DFT results

Within r2SCAN, tetragonal Sr2AuAl4Si3 [P-4m2] is found to have an absorptive part of the interband relative permittivity at 3 eV of 17 and an absorptive part of the interband relative permittivity at 5 eV of 6.4.